Computed values

With r²SCAN+rVV10, we obtain for triclinic Cl8Li2OsSr [P-1, #2] an electron effective mass of 44.00 electron masses.

With r2SCAN meta-GGA, we obtain for trigonal AgNbO6U [P-31c, #163] an electron effective mass of 25.00 electron masses.

Calculations on triclinic NSe2 [P1, #1] with r²SCAN+rVV10 yield an electron effective mass of 0.71 electron masses.

Calculations on orthorhombic CuO4Tc [Cmcm, #63] with r2SCAN meta-GGA yield an electron effective mass of 0.82 electron masses.

With EV93, we obtain for trigonal Hg3Mg2S6Zn [P3m1, #156] (at 2 GPa) an electron effective mass of 0.18 electron masses.

With r²SCAN+rVV10, we obtain for monoclinic Fe2KRbSe4 [C2, #5] an electron effective mass of 4.50 electron masses.

With r²SCAN+rVV10, we obtain for triclinic C30H24Cl2N8O2 [P-1, #2] an electron effective mass of 6.90 electron masses.

Calculations on orthorhombic KO7SeV2 [Pnma, #62] with r²SCAN+U yield an electron effective mass of 6.60 electron masses.